Computed values

1. MgRh2NiC in P4/mmm: OFR2 unit cell volume 61.28 Å³, number of formula units Z 1
2. CaCuZnMnSe₄ in Pc, #7: r2SCAN meta-GGA cell volume V (16 atoms) 403.5 Å³
3. grumiplucite (HgBi₂S₄): HSE06 hybrid DFT unit cell volume 743.4 Å³, number of formula units Z 4
4. zirconium silicon sulfide in P4/nmm, #129: MACE-MPA-0+D3(BJ) (machine-learned potential) unit cell volume (Z = 2) 97.76 Å³
5. Ba₂CdIn in Fm3̄m, #225: r2SCAN+D4 unit cell volume 606.4 Å³, number of atoms in the cell 16
6. GaSe in C2/m: rev-vdW-DF2 cell volume V (Z = 4) 198.3 Å³
7. CaScSb in P4/nmm, #129: r2SCAN+rVV10 unit cell volume (6 atoms) 162.1 Å³
8. elemental tin in P6₃/mmc, #194: rSCAN unit cell volume (8 atoms) 283.6 Å³, volume per atom 35.45 Å³
9. Pt2Ni2Cu3Ru in Fmmm: PET-OMat-S (machine-learned potential) volume of the unit cell (32 atoms) 410.9 Å³
10. GdTeBr in Pmmn, #59: r2SCAN+rVV10 unit-cell volume 212.7 Å³, number of atoms in the cell 6, volume per atom 35.45 Å³
11. Ti₂AgAl₈ in P4/mmm, #123: EAM (force field) volume of the unit cell 197.0 Å³, number of atoms in the cell 11, volume per atom 17.91 Å³
12. LaMn3AlN4 in P21/c: r2SCAN meta-GGA conventional cell volume (Z = 4) 461.2 Å³, volume per atom 12.81 Å³
13. Ca₂GeF₈ in C2/m, #12: PET-MAD-S 1.6 (machine-learned potential) unit cell volume (Z = 2) 282.9 Å³
14. Sr2RhIr3 in R-3m: r2SCAN meta-GGA unit-cell volume (hexagonal axes, Z = 3) 342.2 Å³
15. Nb₂Ru₃IrCo₂ in Pmm2, #25: r2SCAN meta-GGA unit cell volume 109.7 Å³, number of formula units Z 1
16. AlNi in R3̄m, #166: DFT (PBEsol) volume of the unit cell (hexagonal axes, Z = 3) 73.12 Å³
17. Y4ScInN6 in Pm: r2SCAN meta-GGA cell volume V 166.0 Å³, number of atoms in the cell 12, volume per atom 13.83 Å³
18. MnAu₂Ag₆ in P1̄, #2: DFT (PBEsol) unit cell volume (Z = 1) 148.2 Å³, volume per atom 16.47 Å³
19. NiSO4·H2O in C2/c: rev-vdW-DF2 unit cell volume 342.0 Å³, number of atoms in the cell 36
20. Heusler Co2HfSn in Fm-3m: r2SCAN meta-GGA volume of the conventional unit cell 240.8 Å³, number of atoms in the cell 16, volume per atom 15.05 Å³
21. CoNiGeSi in Pmm2: DFT (PBE) unit cell volume 49.18 Å³, number of formula units Z 1
22. Au₈Ga₃Sn₂ in C2/m, #12: DFT (PBEsol) volume of the conventional unit cell 522.2 Å³, number of formula units Z 2
23. Mg₂CdZnO₄ in R3m, #160: DFT (PBE) conventional cell volume (hexagonal axes) 257.6 Å³, number of atoms in the cell 24, volume per atom 10.73 Å³
24. AgIn₂Sn in P4mm, #99: HSE06 hybrid DFT unit cell volume 96.62 Å³, number of formula units Z 1
25. CdZnSeTe in P3m1: Stillinger-Weber (force field) unit-cell volume 111.3 Å³, number of formula units Z 1
26. SnO2 in P3221: optB88-vdW conventional cell volume 144.3 Å³, number of atoms in the cell 9, volume per atom 16.03 Å³
27. P₂O₂Te in I4/mmm, #139: r2SCAN+D3(BJ)-ATM unit cell volume 140.9 Å³, number of formula units Z 2
28. HfRuRh2In2 in P4/nmm: r2SCAN meta-GGA volume of the conventional unit cell 198.1 Å³, number of atoms in the cell 12
29. BiIn₂Se₄I in Pnma, #62: r2SCAN+rVV10 unit-cell volume 945.6 Å³, number of atoms in the cell 32
30. low cristobalite (silicon dioxide): PET-OMAD-S (machine-learned potential) conventional cell volume 178.2 Å³, number of atoms in the cell 12
31. molybdenum: DFT-LDA cell volume (2 atoms) 30.34 Å³, volume per atom 15.17 Å³
32. Ca₃AsN in Pnma, #62: r2SCAN meta-GGA cell volume (20 atoms) 425.8 Å³